DFT results

Calculations on Ho6ScSe8 (Fm-3m) with r2SCAN yield a plasma energy in r2SCAN of 4.39 eV, a resistivity at 300 K of a square wire 8 nm wide in r2SCAN of 44.8 μΩ cm, a phonon-limited resistivity at 77 K by Ziman's formula of 7.18 μΩ cm, a Drude lifetime of the electrons at 300 K in r2SCAN of 7.1 fs, a rise of the phonon-limited resistivity with temperature at 300 K in r2SCAN of 0.347 % per K and a ratio of the highest to the lowest resistivity by direction in r2SCAN of 1.00. Calculations on cubic Zr4BN3 (Pm-3m, cubic) with r2SCAN yield a plasma energy in r2SCAN of 5.38 eV, a resistivity at 300 K of a square wire 8 nm wide in r2SCAN of 34.9 μΩ cm, a phonon-limited resistivity at 77 K by Ziman's formula in r2SCAN of 2.11 μΩ cm, a Drude lifetime of the electrons at 300 K in r2SCAN of 7.3 fs, a rise of the phonon-limited resistivity with temperature at 300 K in r2SCAN of 0.441 % per K and a ratio of the highest to the lowest resistivity by direction in r2SCAN of 1.00.